Simulation summary

ZrHfGe (space group P-62m, #189) by r2SCAN meta-GGA → ε2^inter(3 eV) 9.5, ε2^inter(5 eV) 8.1
CoScGe (space group P-62m, #189) by r2SCAN meta-GGA → ε2^inter(3 eV) 17, ε2^inter(5 eV) 8.6
Au3Ag3Cu2 (space group Immm, #71) by r2SCAN meta-GGA → ε2^inter(3 eV) 5.4, ε2^inter(5 eV) 4.4
MnFe3 (space group P-6m2) by r2SCAN meta-GGA → ε2^inter(3 eV) 15, ε2^inter(5 eV) 5.8
AgCuSr2 (space group Amm2, #38) by r2SCAN meta-GGA → ε2^inter(0.5 eV) 22, ε2^inter(0.75 eV) 45, ε2^inter(1 eV) 25, ε2^inter(1.25 eV) 16, ε2^inter(1.5 eV) 13, ε2^inter(2 eV) 10
Bi2RhNi (space group P-3m1, #164) by r2SCAN meta-GGA → ε2^inter(0.5 eV) 72, ε2^inter(0.75 eV) 62, ε2^inter(1 eV) 41, ε2^inter(1.25 eV) 26, ε2^inter(1.5 eV) 18, ε2^inter(2 eV) 14
RhNi2Mn (space group P4/mmm, #123) by r2SCAN meta-GGA → ε2^inter(3 eV) 18, ε2^inter(5 eV) 6.0
PtCr3V4 (space group P4/mmm, #123) by r2SCAN meta-GGA → ε2^inter(0.5 eV) 69, ε2^inter(0.75 eV) 44, ε2^inter(1 eV) 38, ε2^inter(1.25 eV) 32, ε2^inter(1.5 eV) 31, ε2^inter(2 eV) 27
GaY8Ge3Se4 (space group R-3m, #166) by r²SCAN+rVV10 → ε2^inter(0.5 eV) 39, ε2^inter(0.75 eV) 18, ε2^inter(1 eV) 14, ε2^inter(1.25 eV) 13, ε2^inter(1.5 eV) 12, ε2^inter(2 eV) 8.7
Y5PdAl4 (space group P4/mmm) by r2SCAN meta-GGA → ε2^inter(3 eV) 14, ε2^inter(5 eV) 5.4
Ta3Si2 (space group P4/mbm) by r2SCAN meta-GGA → ε2^inter(3 eV) 14, ε2^inter(5 eV) 12
SnAuRh2 (space group Fm-3m, #225) by r2SCAN meta-GGA → ε2^inter(0.5 eV) 21, ε2^inter(0.75 eV) 32, ε2^inter(1 eV) 36, ε2^inter(1.25 eV) 30, ε2^inter(1.5 eV) 26, ε2^inter(2 eV) 17
Zn2FrF6 (space group P-31m, #162) by r2SCAN meta-GGA → ε2^inter(3 eV) 0.15, ε2^inter(5 eV) 0.03
In2NiTb (space group Cmcm, #63) by r2SCAN meta-GGA → ε2^inter(3 eV) 15, ε2^inter(5 eV) 8.5
IrLa4PTe2 (space group P2/m, #10) by r²SCAN+rVV10 → ε2^inter(3 eV) 10, ε2^inter(5 eV) 9.7
SnTiSe (space group P4/nmm, #129) by r2SCAN meta-GGA → ε2^inter(0.5 eV) 6.8, ε2^inter(0.75 eV) 11, ε2^inter(1 eV) 17, ε2^inter(1.25 eV) 20, ε2^inter(1.5 eV) 19, ε2^inter(2 eV) 21